Crystal, Space group, Method, Bulk modulus K [GPa]
GaPtTh, P-62m, r²SCAN, 129
BGa3In28O48, P-1, r²SCAN, 153
CaGaAl2, Pnma, r²SCAN, 57
Ca2Ga4IrPt3, P-4m2, r²SCAN, 122